Calculated properties

compound & symmetry & method & result & measured \\
\hline
ruthenium gallium antimonide Ru$_2$GaSb & No. 225 & DFT-r2SCAN & energy above hull 97 meV/atom; cohesive energy 4.67 eV/atom; states at Fermi level 0.14 per eV per atom; unenhanced Sommerfeld coefficient 1.32 mJ/(mol K²); density 10.84 g/cm³; formation energy with spin-orbit coupling -0.169 eV/atom & - \\
niobium manganese aluminum carbide Nb$_2$Mn$_4$Al$_3$C$_3$ & No. 15 & DFT-r2SCAN & energy above hull 52 meV/atom; cohesive energy 5.29 eV/atom; states at Fermi level 0.42 per eV per atom; unenhanced Sommerfeld coefficient 11.9 mJ/(mol K²); density 6.02 g/cm³ & - \\
titanium diselenide (TiSe2) & No. 186 & r2SCAN+rVV10 & energy above hull 6 meV/atom; cohesive energy 4.74 eV/atom; states at Fermi level 0.20 per eV per atom; unenhanced Sommerfeld coefficient 1.41 mJ/(mol K²); density 5.08 g/cm³ & TiSe2 (P-3m1): cohesive energy 4.49 eV per atom (heats of formation); TiSe2 (hexagonal, P-3m1): density 5.26 g/cm³ \\
Eu$_5$Pt$_4$ intermetallic & No. 62 & DFT-r2SCAN & energy above hull 0.0 meV/atom; cohesive energy 4.74 eV/atom; states at Fermi level 1.00 per eV per atom; unenhanced Sommerfeld coefficient 21.15 mJ/(mol K²); density 11.23 g/cm³; formation energy with spin-orbit coupling -0.972 eV/atom & - \\
Y$_2$Pd$_4$Al$_5$ intermetallic & No. 69 & DFT-r2SCAN & energy above hull 48 meV/atom; cohesive energy 4.74 eV/atom; states at Fermi level 0.29 per eV per atom; unenhanced Sommerfeld coefficient 7.7 mJ/(mol K²); density 6.11 g/cm³ & - \\
Li$_4$CuZnGa$_2$ intermetallic & No. 115 & DFT-r2SCAN & energy above hull 1 meV/atom; cohesive energy 2.46 eV/atom; states at Fermi level 0.26 per eV per atom; unenhanced Sommerfeld coefficient 4.96 mJ/(mol K²); density 4.48 g/cm³ & - \\
TlIrOCl$_4$ & No. 12 & r2SCAN+rVV10 & energy above hull 82 meV/atom; cohesive energy 3.45 eV/atom; states at Fermi level 0.45 per eV per atom; unenhanced Sommerfeld coefficient 7.49 mJ/(mol K²); density 6.08 g/cm³; formation energy with spin-orbit coupling -0.855 eV/atom & - \\
Li3Pu2HfSe6 & C2/m & DFT-r2SCAN & energy above hull 31 meV/atom; cohesive energy 4.39 eV/atom; states at Fermi level 0.55 per eV per atom; unenhanced Sommerfeld coefficient 15.6 mJ/(mol K²); density 6.90 g/cm³; formation energy with spin-orbit coupling -1.636 eV/atom & - \\
Y4CoInGe4 & C2/m & DFT-r2SCAN & energy above hull 0.0 meV/atom; cohesive energy 4.74 eV/atom; states at Fermi level 0.29 per eV per atom; unenhanced Sommerfeld coefficient 6.9 mJ/(mol K²); density 6.46 g/cm³ & - \\
magnesium rhodium antimonide MgRh$_2$Sb & No. 123 & DFT-r2SCAN & energy above hull 55 meV/atom; cohesive energy 4.34 eV/atom; states at Fermi level 0.30 per eV per atom; unenhanced Sommerfeld coefficient 2.88 mJ/(mol K²); density 9.27 g/cm³; formation energy with spin-orbit coupling -0.546 eV/atom & - \\
PtAg$_2$ intermetallic & No. 164 & DFT-r2SCAN & energy above hull 0.0 meV/atom; cohesive energy 3.86 eV/atom; states at Fermi level 0.35 per eV per atom; unenhanced Sommerfeld coefficient 2.46 mJ/(mol K²); density 13.94 g/cm³; formation energy with spin-orbit coupling -0.046 eV/atom & - \\
orthorhombic perovskite CaCoO$_3$ & No. 62 & r2SCAN+U & energy above hull 102 meV/atom; states at Fermi level 0.04 per eV per atom; unenhanced Sommerfeld coefficient 0.40 mJ/(mol K²); density 4.53 g/cm³ & - \\